Simulation summary

crystal  symmetry  theory  compression modulus [GPa]
Y5Zn4Al  P4/mmm  r²SCAN  66